DFT results

Bi2SnSe4 in R-3m by HSE06+D3 → unit cell volume (hexagonal axes) 566.6 Å³, number of formula units Z 3, volume per atom 26.98 Å³
Ag3Co2Br8 in C2/m by r²SCAN+U+rVV10 → unit cell volume 691.9 Å³, number of atoms in the cell 26
Ta2Zn3Al14Ge in P21/m, no. 11 by DFT (r2SCAN) → unit cell volume 631.6 Å³, number of atoms in the cell 40
Ta3W5 in Cmmm, no. 65 by PET-OMat-S (machine-learned potential) → unit cell volume (16 atoms) 269.3 Å³, volume per atom 16.83 Å³
Ta2Co5NiAl4 in I4/mmm by hybrid DFT (HSE06) → unit cell volume (Z = 2) 289.4 Å³, volume per atom 12.06 Å³
Y2Zr2O2N2I3F in Pmmn by r²SCAN+rVV10 → unit cell volume 511.0 Å³, number of atoms in the cell 24
VMoIr10 in Imm2 by PET-OMat-S (machine-learned potential) → unit cell volume (24 atoms) 346.4 Å³, volume per atom 14.43 Å³
PbUV2O9 in P21/c by DFT (r2SCAN) → unit cell volume 789.9 Å³, number of atoms in the cell 52, volume per atom 15.19 Å³
La2PdS5 in Pnma, no. 62 by r²SCAN+rVV10 → unit cell volume (32 atoms) 697.3 Å³
LiTlZnSe2 in C2/m by DFT (r2SCAN) → unit cell volume 482.8 Å³, number of atoms in the cell 20
Hf12Zr3CrC16 in Im-3m, no. 229 by DFT (r2SCAN) → unit cell volume (64 atoms) 795.5 Å³, volume per atom 12.43 Å³
BaAgBi in P63/mmc, no. 194 by r²SCAN+rVV10 → unit cell volume 196.1 Å³, number of atoms in the cell 6, volume per atom 32.69 Å³
Ti3W2Rh in P4/mmm, no. 123 by PET-MAD-S 1.6 (machine-learned potential) → unit cell volume (Z = 1) 93.07 Å³
ordered CdTe0.5Se0.5 in P-4m2, no. 115 by Stillinger-Weber (force field) → unit cell volume 122.9 Å³, number of atoms in the cell 4
SrZnSi in P63/mmc, no. 194 by HSE12s → unit cell volume 145.3 Å³, number of atoms in the cell 6
Zn2Sb2O7 in C2/c by DFT (r2SCAN) → unit cell volume 1872 Å³, number of atoms in the cell 132